Simulation summary

Compound; Space group; Theory; Result
Sc7Si2Te2; Imm2; r2SCAN; "mean Bader basin volume (Sc) 14.4 Å³; mean Bader basin volume (Si) 34.3 Å³; mean Bader basin volume (Te) 37.3 Å³"
IrMg4Y9; P6_3/mmc; r2SCAN; "mean Bader basin volume (Mg) 30.5 Å³; mean Bader basin volume (Ir) 40.0 Å³"
LaFe2Si2; I4/mmm; r2SCAN; "mean Bader basin volume (La) 20.5 Å³; mean Bader basin volume (Fe) 13.9 Å³; mean Bader basin volume (Si) 18.7 Å³"
CaNpTiO6; P-31c; r2SCAN+U; "mean Bader basin volume (Ca) 12.5 Å³; mean Bader basin volume (Np) 14.2 Å³; mean Bader basin volume (Ti) 6.9 Å³; mean Bader basin volume (O) 14.8 Å³"
LuAu4; I4/m; r2SCAN; "mean Bader basin volume (Lu) 12.9 Å³; mean Bader basin volume (Au) 19.9 Å³"
Mn2VTi; Fm-3m; r2SCAN; "mean Bader basin volume (Ti) 9.9 Å³; mean Bader basin volume (V) 11.5 Å³; mean Bader basin volume (Mn) 15.4 Å³"
Pd12TaZr3; P4/mmm; r2SCAN; "mean Bader basin volume (Zr) 12.5 Å³; mean Bader basin volume (Ta) 13.4 Å³; mean Bader basin volume (Pd) 16.8 Å³"
IrNiCoFe; Pmmm; r2SCAN; "mean Bader basin volume (Fe) 9.9 Å³; mean Bader basin volume (Co) 10.4 Å³; mean Bader basin volume (Ni) 10.8 Å³; mean Bader basin volume (Ir) 17.2 Å³"
Sn5CsCl11; C2/m; r2SCAN+rVV10; "mean Bader basin volume (Cs) 39.3 Å³; mean Bader basin volume (Sn) 22.9 Å³; mean Bader basin volume (Cl) 30.9 Å³"
Mn3CoP4; Pm; r2SCAN; "mean Bader basin volume (Mn) 9.4 Å³; mean Bader basin volume (Co) 9.8 Å³; mean Bader basin volume (P) 14.7 Å³"
AgNiP4O12; C2/c; r2SCAN+U; "mean Bader basin volume (Ag) 15.3 Å³; mean Bader basin volume (Ni) 8.7 Å³; mean Bader basin volume (P) 2.9 Å³; mean Bader basin volume (O) 15.4 Å³"
Fe2Ti2Ba2As4O; I4/mmm; r2SCAN; "mean Bader basin volume (Ba) 26.6 Å³; mean Bader basin volume (Ti) 9.9 Å³; mean Bader basin volume (Fe) 13.4 Å³; mean Bader basin volume (As) 28.8 Å³; mean Bader basin volume (O) 12.2 Å³"
BaMoO4 (barium molybdate); Pnma; r2SCAN; "mean Bader basin volume (Ba) 24.6 Å³; mean Bader basin volume (Mo) 10.9 Å³; mean Bader basin volume (O) 16.7 Å³"
Sr3TeO6 (strontium orthotellurate); R-3; r2SCAN; "mean Bader basin volume (Sr) 17.0 Å³; mean Bader basin volume (Te) 8.4 Å³; mean Bader basin volume (O) 15.1 Å³"
Sn4Ir4Y3; Immm; r2SCAN; "mean Bader basin volume (Y) 15.9 Å³; mean Bader basin volume (Ir) 25.5 Å³; mean Bader basin volume (Sn) 22.1 Å³"
PtRbF6; P-1; r2SCAN; "mean Bader basin volume (Rb) 25.0 Å³; mean Bader basin volume (Pt) 11.1 Å³; mean Bader basin volume (F) 14.9 Å³"
AlIr2TaSr; I-4m2; r2SCAN; "mean Bader basin volume (Sr) 17.3 Å³; mean Bader basin volume (Ta) 16.0 Å³; mean Bader basin volume (Ir) 30.1 Å³; mean Bader basin volume (Al) 6.9 Å³"
Rb3U2NpTe6; C2/m; r2SCAN+rVV10; "mean Bader basin volume (Rb) 29.9 Å³; mean Bader basin volume (U) 24.9 Å³; mean Bader basin volume (Np) 24.3 Å³; mean Bader basin volume (Te) 50.6 Å³"
KScGeTe3; P21/m; r2SCAN+rVV10; "mean Bader basin volume (K) 22.2 Å³; mean Bader basin volume (Sc) 11.8 Å³; mean Bader basin volume (Ge) 21.2 Å³; mean Bader basin volume (Te) 45.0 Å³"
TlNa2; C222_1; r2SCAN; "mean Bader basin volume (Na) 13.7 Å³; mean Bader basin volume (Tl) 61.8 Å³"
HgPd6V; P4/mmm; r2SCAN; "mean Bader basin volume (V) 9.9 Å³; mean Bader basin volume (Pd) 15.8 Å³; mean Bader basin volume (Hg) 17.5 Å³"
YZr2Ag; P4mm; r2SCAN; "mean Bader basin volume (Y) 19.6 Å³; mean Bader basin volume (Zr) 23.8 Å³; mean Bader basin volume (Ag) 26.6 Å³"
IrRu2La6; C2/m; r2SCAN; "mean Bader basin volume (La) 27.8 Å³; mean Bader basin volume (Ru) 27.2 Å³; mean Bader basin volume (Ir) 36.3 Å³"
Cr2Ba3O7; P-1; r2SCAN+U; "mean Bader basin volume (Ba) 21.8 Å³; mean Bader basin volume (Cr) 7.0 Å³; mean Bader basin volume (O) 12.3 Å³"
Sc6C2Bi3; I4/mmm; r2SCAN; "mean Bader basin volume (Sc) 11.9 Å³; mean Bader basin volume (C) 19.2 Å³; mean Bader basin volume (Bi) 43.3 Å³"
Ag2Mg2Ba; I4/mmm; r2SCAN; "mean Bader basin volume (Ba) 29.3 Å³; mean Bader basin volume (Mg) 10.8 Å³; mean Bader basin volume (Ag) 41.0 Å³"
SnNi2Mg2; C2/c; r2SCAN; "mean Bader basin volume (Mg) 6.3 Å³; mean Bader basin volume (Ni) 21.5 Å³; mean Bader basin volume (Sn) 27.3 Å³"
RhMn4V5; P4/mmm; r2SCAN; "mean Bader basin volume (V) 11.3 Å³; mean Bader basin volume (Mn) 14.7 Å³; mean Bader basin volume (Rh) 18.6 Å³"
ZrHf2Sb; Cmcm; r2SCAN; "mean Bader basin volume (Hf) 21.3 Å³; mean Bader basin volume (Zr) 18.6 Å³; mean Bader basin volume (Sb) 28.7 Å³"
ZrCu3; Pmmn; r2SCAN; "mean Bader basin volume (Zr) 13.4 Å³; mean Bader basin volume (Cu) 14.5 Å³"
Zn5Hf3; Cmcm; r2SCAN; "mean Bader basin volume (Hf) 15.6 Å³; mean Bader basin volume (Zn) 17.6 Å³"
SnRa4I4; C2/m; r2SCAN+rVV10; "mean Bader basin volume (Ra) 37.2 Å³; mean Bader basin volume (Sn) 67.9 Å³; mean Bader basin volume (I) 54.6 Å³"